Q: What does GW (G0W0 from r2SCAN) give for WO3 (Cmcm)?
A: The calculated band gap is 3.01 eV.
In experiments on WO3 (P21/c), the band gap is 2.8 eV (approximate).

Q: What does r2SCAN give for Zr2Be2Al (P4/mbm)?
A: The interband ε2 (0.5 eV) is 41, the interband ε2 (0.75 eV) is 31, the interband ε2 (1 eV) is 28, the interband ε2 (1.25 eV) is 30, the interband ε2 (1.5 eV) is 29 and the interband ε2 (2 eV) is 26.

Q: What does r2SCAN+rVV10 with HSE06 band edges give for the Al(111)/GaPO4(10-12) interface, fit 2 (remark: this method failed a lab check: a barrier's change between two metals on one substrate)?
A: The electron barrier is 2.37 eV and the hole barrier is 4.34 eV.

Task: estimate the r2SCAN result for Mg2Si5N8 (Cc) (remark: signs depend on the cell's orientation).
Answer: Pockels coefficient (r23) 0.06 pm/V, Pockels coefficient (r62) 0.05 pm/V, Pockels coefficient (r42) 0.04 pm/V and Pockels coefficient (r31) 0.00 pm/V

Q: What does r2SCAN+rVV10 give for C26H31N3O6 (P1, no. 1)?
A: The energy above hull is 176 meV/atom, the cohesive energy is 4.84 eV/atom and the density is 1.35 g/cm³.

Q: What does r2SCAN give for sillimanite-type lithium zinc fluorosulfate?
A: The electron Frohlich coupling is 3.04, the electron polaron binding is 191 meV, the electron polaron mass is 1.0 m_e, the hole Frohlich coupling is 6.09 and the mean longitudinal polar phonon is 60 meV.

Q: What does r2SCAN give for SnNi5Ce (P63/mmc, no. 194)?
A: The field gradient Vzz (Sn) is -10.6 ×10²¹ V/m² and the field gradient's asymmetry (Sn) is 0.00.

Task: estimate the r2SCAN+rVV10 shifted to the HSE06 gap result for OsBr5 (P-1, no. 2).
Answer: calculated onset above band gap 0.04 eV, onset of direct absorption at 10 per μm 1.56 eV, direct absorption at 589 nm 43 per μm and efficiency of an ideal solar cell 0.5 μm thick by direct absorption 32.3 %